Calculated properties

- GaNHF [P-3m1]: HSE06+D3 magnetic moment 0.00 μB/formula unit
- vanadium(III) chloride [R-3]: vdW-DF-cx magnetic moment 2.0 μB/formula unit
- V6Ni4Ca5O24 [I4122]: r²SCAN+U+rVV10 (remark: the magnetic order is undecided) magnetic moment 0.00 μB/formula unit
- Zr2HfSi2 [P4/mbm]: r2SCAN magnetic moment 0.00 μB/formula unit
- CrFeSr2Se6 [Fm-3m]: r2SCAN (remark: another spin order may be lower) magnetic moment 7.56 μB/formula unit
- Ta3BiO9 [P21/m]: r2SCAN magnetic moment 0.00 μB/formula unit
- AlK3Sb2 [Ibam]: r²SCAN+rVV10 magnetic moment 0.00 μB/formula unit
- primitive tetragonal Rh4HoB4: r2SCAN (remark: 4f moments left out) magnetic moment 0.00 μB/formula unit
- LiKCs2Cl4 [I-42d]: r²SCAN+rVV10 magnetic moment 0.00 μB/formula unit
- Nb3N2 [Immm]: r2SCAN magnetic moment 0.00 μB/formula unit
- Y12O12C4N8TeSe [P2/m]: r2SCAN magnetic moment 0.00 μB/formula unit
- RhMn3La2P4 [P-4m2]: r2SCAN magnetic moment 3.75 μB/formula unit
- CaSr4O5 [I4/m]: r²SCAN0 magnetic moment 0.00 μB/formula unit
- Mn3PO7 [R3m]: r2SCAN (remark: another spin order may be lower) magnetic moment 12.0 μB/formula unit
- PtU [Cmcm]: PBEsol+SOC (remark: doubtful: a label or description may not fit the structure that was computed) magnetic moment 0.47 μB/formula unit
- InGeO [C2/m]: r2SCAN magnetic moment 0.00 μB/formula unit
- BeRhNiSi [Pmmm]: r2SCAN magnetic moment 0.00 μB/formula unit
- TiSn3O8 [Immm]: HSE06 magnetic moment 0.00 μB/formula unit
- CoCu [R-3m]: LDA (remark: other calculations of this phase find no net moment) magnetic moment 1.45 μB/formula unit
- Ag2BaGe2 [I4/mmm]: r²SCAN+rVV10 magnetic moment 0.00 μB/formula unit
- Tm3O4F [C2/c]: r2SCAN (remark: 4f moments left out) magnetic moment 0.00 μB/formula unit
- CuBr [I4/m]: r²SCAN+D4 magnetic moment 0.00 μB/formula unit
- Bi2FeGaO6 [P1]: HSE06 magnetic moment 0.00 μB/formula unit
- CrMn2CP [Cmcm]: PBE (remark: another spin order may be lower) magnetic moment 4.85 μB/formula unit